[DFT-r2SCAN] Ca2LaPt2 (P21/m): D(EF) with spin-orbit interaction = 0.40 per eV per atom, E_coh (SOC) = 4.55 eV/atom
[DFT-r2SCAN] LiNbAs2O7 (P1), self-trapped hole (STH): trapping energy = 0.87 eV, level position above the VBM = 2.04 eV, energy cost of the lattice distortion = 1.17 eV, hopping barrier = 0.40 eV